DFT results

Crystal, Case, Theory, Midgap formation energy [eV]
hexagonal perovskite BaNiO3, "C_O defect, at the chemical potential limit most favorable to the defect", r²SCAN with HSE06 band edges, 5.12